Calculated properties

Crystal; Space group; Functional; Result
hexagonal WO3; P6/mmm; BLYP; unit cell volume (Z = 3) 187.9 Å³
ScIrGa5; P4/mmm; HSE06 hybrid DFT; "unit cell volume 119.7 Å³; number of formula units Z 1"